Compound, Symmetry, Theory, Density of states at the Fermi level [per eV per atom]
La4IrSn, P2_1/m, DFT (r2SCAN), 0.72